Compound; Space group; Functional; Result
Y2PdSi3; Fmmm; r2SCAN; "energy above hull 0.0 meV/atom; cohesive energy 5.36 eV/atom; states at Fermi level 0.45 per eV per atom; unenhanced Sommerfeld coefficient 6.30 mJ/(mol K²); density 5.24 g/cm³"
Hf3Sc13; Amm2, #38; r2SCAN; "energy above hull 15 meV/atom; cohesive energy 4.45 eV/atom; states at Fermi level 0.81 per eV per atom; unenhanced Sommerfeld coefficient 30.6 mJ/(mol K²); density 4.79 g/cm³; formation energy with spin-orbit coupling 0.011 eV/atom"